Computed values

We ran DFT (r2SCAN) on CuAgAl (I4mm, #107) and found that its plasma frequency is 7.52 eV, its rms band velocity at the Fermi level is 12.5 ×10⁵ m/s, its ρλ is 11.1 ×10⁻¹⁶ Ω m², its minimum plasma energy ħω_p is 5.91 eV, its largest intraband plasma frequency is 8.21 eV and its ρλ along the most favorable axis is 9.53 ×10⁻¹⁶ Ω m².